Simulation summary

## AlCuIr2 (P4/mmm)
GGA-PBEsol results
volume of the conventional unit cell (Z = 1): 52.04 Å³